formula & space group & case & method & remark & result & measured \\
\hline
Li$_{4}$NbNi$_{3}$O$_{8}$ & #166 & - & r2SCAN meta-GGA & - & net moment 0.3 μB/atom & - \\
Hg2Mo3Te3 & Cmcm & - & r²SCAN+rVV10 & - & density 8.60 g/cm³; cohesive energy 3.56 eV/atom; states at Fermi level 0.223 per eV per atom & - \\
BaCoS$_{2}$ & #63 & transition: Néel & r²SCAN linear response, mean field & - & mean-field Néel temperature by linear response 604 K & - \\
KAuO$_{2}$ & #63 & uniaxial [001] strain of +2%, laterally clamped & DFT (PBE) & doubtful & hole mass (harmonic mean over directions) 2.240 m_e; energy relative to the unstrained cell 4.009 meV/atom & - \\
Lu2O2Se & P63/mmc & - & r2SCAN meta-GGA & - & energy of formation -3.4 eV/atom & - \\
Na$_{2}$AuGa & #194 & - & a learned potential, which relaxed it where DFT didn't & - & volume, as a learned potential alone relaxes it 21.66 Å³ per atom; formation energy, as a learned potential alone relaxes it -0.201 eV per atom; energy above rivals, as a learned potential alone relaxes it 18 meV per atom & - \\
Co$_{2}$O$_{2}$(SO$_{4}$)·2H$_{2}$O & #82 & compare: mixture & DFT-LDA & - & volume in LDA 8.57 Å³ per atom; formation energy in LDA -1.397 eV per atom & - \\
CaMgS$_{2}$ & #123 & - & PET-MAD-S 1.6 (machine-learned potential) & - & volume 21 Å³/atom & - \\
ZrNiGe half-Heusler & - & - & PET-OMat-S (machine-learned potential) & - & bulk modulus 139 GPa & - \\
Rb$_{2}$TlSbSe$_{3}$ & #198 & - & r²SCAN+rVV10 & - & change of the mean refractive index with pressure 65.22 10⁻³ per GPa; largest stress-optic coefficient 28.97 per TPa; largest acousto-optic figure of merit for longitudinal sound 128.1 10⁻¹⁵ s³/kg; largest Brillouin figure n⁷p²/ρv 890.3 10⁻⁹ m² s/kg & - \\
LuCd2TaO6 & R3 & - & r²SCANh & - & calculated least direct gap 4.00 eV; density 8.61 g/cm³; energy above competing phases 46 meV/atom & - \\
Ba2SmNbO6 & Fm-3m & - & r²SCANh & - & density 6.53 g/cm³; energy above competing phases 9 meV/atom & density 6.666 g/cm³ \\
Au2PdIn & P3m1 & - & DFT (PBEsol) & - & elastic constant C33 227.2 GPa; elastic constant C44 43.13 GPa; Drude plasma energy (mean over directions) 6.308 eV; Drude plasma energy (in the basal plane) 6.279 eV; Drude plasma energy (along c) 6.363 eV; resistivity times mean free path, ρλ (mean over directions) 11.07 10⁻¹⁶ Ω m² & - \\
SnGeO$_{4}$ & #13 & (001) face, film 5.1 angstroms in thickness & HSE06 hybrid DFT & - & calculated smallest direct gap 4.362 eV & - \\
Zr$_{3}$SnH & #221 & - & DFT (PBE) & - & energy of formation -0.5 eV/atom & - \\
K$_{2}$MnCl$_{4}$ & #121 & - & r²SCAN+U & - & density 1.59 g/cm³; energy above competing phases 93 meV/atom & - \\